We ran r2SCAN+rVV10 on copper (001) deposited on SnO2-ended barium stannate (001) (remark: this method failed a lab check: a work of adhesion's change between two substrates) and found that its work of separation is 1.67 J/m², its work of adhesion (at most twice the metal's surface energy) is 1.67 J/m² and its contact angle is 100 degrees.

When the cubic HoTl (110)/hexagonal YGa$_{2}$ (0001) interface is calculated with r2SCAN+rVV10, the work of separation is 2.26 J/m², the shortest distance across is 2.86 Å and the contact potential is -0.468 eV.

When the cubic zinc sulfide (110)/orthorhombic Bi$_{2}$GeO$_{5}$ (100) interface, coincidence cell 2 is calculated with r2SCAN+rVV10, the work of separation is 0.505 J/m², the shortest distance across is 1.99 Å and the interface dipole is -0.0983 eV.

When the monoclinic barium dititanate (10-1)/cubic potassium zinc fluoride (110) interface is calculated with r2SCAN+rVV10, the work of separation is 1.58 J/m², the shortest distance across is 1.89 Å and the interface dipole is 0.0616 eV.